DFT results

Formula & Symmetry & Case & Functional & Result & experiment \\
\hline
alpha-cesium chloride & - & - & rev-vdW-DF2 & a-axis length 4.097 Å & a = 4.123 Å \\
Ti₃NiS₆ & R3̄ & substitutional platinum impurity at the titanium site (site 2 of 2), 8.33% Pt-doped & DFT (r2SCAN) & a-axis length 5.900 Å; length of lattice vector c 16.94 Å; average distance from the impurity site to the 6 nearest atoms 2.439 Å; ΔV_atom/V_atom 0.627 % & - \\